{"formula": "orthorhombic NiCoGe2", "sg": "Pmc21", "xc": "r2SCAN", "magnetic moment per atom [μ_B/atom]": 0.00}
{"formula": "trigonal magnesium hydroxybromide", "sg": "P3m1", "xc": "HSE06+D3", "magnetic moment per atom [μ_B/atom]": 0.00}
{"formula": "Ti3TaCo2", "sg": "P4/mmm", "xc": "r2SCAN", "magnetic moment per atom [μ_B/atom]": 0.27}
{"formula": "CeFe2TiO6", "sg": "P21/c", "xc": "r2SCAN+U", "magnetic moment per atom [μ_B/atom]": 0.00}
{"formula": "monoclinic CeLa2Rb3S6", "sg": "C2/m", "xc": "r2SCAN+rVV10", "magnetic moment per atom [μ_B/atom]": 0.08}
{"formula": "cubic antimony trioxide", "sg": "Fd-3m", "xc": "HSE06", "magnetic moment per atom [μ_B/atom]": 0.00}
{"formula": "orthorhombic Ga2SiN3", "sg": "Pnnm", "xc": "r2SCAN", "magnetic moment per atom [μ_B/atom]": 0.00}
{"formula": "hexagonal VMoTe4", "sg": "P-6m2", "case": "-4.5% strain applied along the [1-100] axis", "xc": "r2SCAN+rVV10", "magnetic moment per atom [μ_B/atom]": 0.17}
{"formula": "monoclinic Zn2HgSe3", "sg": "Cc", "xc": "r2SCAN+rVV10", "magnetic moment per atom [μ_B/atom]": 0.00}
{"formula": "hexagonal OsTl3F8", "sg": "P63mc", "xc": "r2SCAN", "magnetic moment per atom [μ_B/atom]": 0.00}
{"formula": "tetragonal Al3Rh3Co2", "sg": "P4/mmm", "xc": "r2SCAN", "magnetic moment per atom [μ_B/atom]": 0.51}
{"formula": "cubic Ni2Hg2O7", "sg": "Fd-3m", "xc": "r2SCAN", "magnetic moment per atom [μ_B/atom]": 0.18}
{"formula": "tetragonal Mn2YbGe2", "sg": "I4/mmm", "case": "(001) biaxial strain, ε = +1.6%", "xc": "r2SCAN", "remark": "not the ground state; 4f moments left out", "magnetic moment per atom [μ_B/atom]": 1.54}
{"formula": "cubic AlFe2Ge", "sg": "Fm-3m", "xc": "r2SCAN", "magnetic moment per atom [μ_B/atom]": 0.00}
{"formula": "LuNi2B2C", "sg": "I4/mmm", "xc": "vdW-DF2", "magnetic moment per atom [μ_B/atom]": 0.00}
{"formula": "tetragonal Ag2SrF11", "sg": "I4/mcm", "xc": "r2SCAN", "magnetic moment per atom [μ_B/atom]": 0.00}
{"formula": "monoclinic FePbCl5", "sg": "C2/c", "xc": "r2SCAN+U+rVV10", "magnetic moment per atom [μ_B/atom]": 0.00}
{"formula": "Hf2Co6B", "sg": "Fm-3m", "case": "(111) surface, 4.3 Å film", "xc": "r2SCAN", "magnetic moment per atom [μ_B/atom]": 0.65}
{"formula": "tetragonal Ir12Rh3Cr", "sg": "P4/mmm", "xc": "r2SCAN", "magnetic moment per atom [μ_B/atom]": 0.00}
{"formula": "monoclinic RhMgY2O6", "sg": "P21/c", "xc": "r2SCAN", "magnetic moment per atom [μ_B/atom]": 0.00}
{"formula": "YHfTaO6", "sg": "P212121", "xc": "HSE06", "magnetic moment per atom [μ_B/atom]": 0.00}
{"formula": "tetragonal AgPt2La7", "sg": "P4/mbm", "xc": "r2SCAN", "magnetic moment per atom [μ_B/atom]": 0.00}
{"formula": "trigonal ReTiS3Se", "sg": "P3m1", "xc": "r2SCAN+D3(BJ)", "magnetic moment per atom [μ_B/atom]": 0.13}
{"formula": "BaLa2ScO5", "sg": "Immm", "xc": "r2SCAN", "magnetic moment per atom [μ_B/atom]": 0.09}